DFT results

CoMnO3(OH) in Pm was studied in r2SCAN, where its volume of the unit cell equals 55.02 Å³, its number of atoms in the cell equals 7 and its volume per atom equals 7.860 Å³.
cubic PdCuZnAl in F-43m, cubic was studied in HSE06, where its conventional cell volume (Z = 4) equals 219.6 Å³.
Within PBEsol, HgTe in F-43m is found to have a cell volume of 276.0 Å³, a number of formula units Z of 4 and a volume per atom of 34.50 Å³.
Within PBEsol, trigonal AuFeTe2 in P-3m1, trigonal (remark: doubtful) is found to have a unit cell volume of 81.82 Å³ and a number of atoms in the cell of 4.
Within SevenNet-0 (machine-learned potential), orthorhombic Ag3NiCu2Sn2 in Amm2, orthorhombic is found to have a conventional cell volume (16 atoms) of 267.5 Å³ and a volume per atom of 16.72 Å³.
orthorhombic Mg4SnS5 in Immm, orthorhombic was studied in r2SCAN, where its unit cell volume equals 384.1 Å³ and its number of formula units Z equals 2.
monoclinic Sc2Te2S in C2/c, monoclinic was studied in r²SCAN+rVV10, where its unit cell volume equals 2130 Å³ and its number of formula units Z equals 16.
Within r2SCAN, monoclinic SrMn2NiAs2 in P2/c, monoclinic is found to have a conventional cell volume (Z = 2) of 225.7 Å³.
Within PBEsol, monoclinic Pt2AgAu in P2/m, monoclinic is found to have a unit cell volume of 63.05 Å³ and a number of formula units Z of 1.
Within r2SCAN, orthorhombic Ag2HgSnS2Se2 in Amm2, orthorhombic is found to have a volume of the conventional unit cell (32 atoms) of 842.7 Å³.
Within AM05, rhombohedral CrMo4 in R-3m, rhombohedral is found to have a volume of the conventional unit cell (hexagonal axes) of 217.1 Å³, a number of atoms in the cell of 15 and a volume per atom of 14.47 Å³.
trigonal Al4PAsSb2 in P3m1, trigonal was studied in PBE, where its cell volume V equals 207.7 Å³ and its number of formula units Z equals 1.
Within r2SCAN, monoclinic CaAl2O4 in P2/m, monoclinic is found to have a unit cell volume of 75.46 Å³ and a number of formula units Z of 1.
Within LDA, tetragonal CrO in P4_2/mmc, tetragonal is found to have a unit cell volume of 40.04 Å³ and a number of atoms in the cell of 4.
Within AM05, rhombohedral Sc2NS in R3m, rhombohedral is found to have a conventional cell volume (hexagonal axes, 12 atoms) of 168.7 Å³ and a volume per atom of 14.06 Å³.
triclinic W8NbMo in P-1, triclinic was studied in r2SCAN, where its volume of the conventional unit cell (10 atoms) equals 160.5 Å³ and its volume per atom equals 16.05 Å³.
Within PBEsol, orthorhombic ScLiHfSe4 in Imma, orthorhombic is found to have a volume of the conventional unit cell of 658.6 Å³ and a number of atoms in the cell of 28.
ScGa in Cmcm was studied in r2SCAN (remark: doubtful: two programs disagree under PBEsol), where its cell volume (8 atoms) equals 159.3 Å³.
Within HISS, hexagonal LuHgPb in P6_3/mmc, hexagonal (remark: doubtful: the cell's symmetry or starting geometry may have kept it from a lower structure) is found to have a unit-cell volume of 152.7 Å³ and a number of atoms in the cell of 6.
monoclinic Si2SeS3 in P2_1, monoclinic was studied in LDA, where its cell volume equals 269.5 Å³, its number of formula units Z equals 2 and its volume per atom equals 22.46 Å³.
trigonal Li3Ti3As4 in P-3m1, trigonal was studied in r2SCAN, where its volume of the unit cell (10 atoms) equals 158.8 Å³.
monoclinic Au2HgCl2Br2 in C2, monoclinic was studied in PBEsol, where its cell volume V (Z = 2) equals 397.0 Å³.
Within PBEsol, monoclinic Sr4GeSeCl2 in P2/m, monoclinic is found to have a volume of the conventional unit cell (8 atoms) of 242.4 Å³.
rhombohedral Ge2SSe in R-3m, rhombohedral was studied in PBEsol, where its cell volume (hexagonal axes) equals 242.8 Å³ and its number of formula units Z equals 3.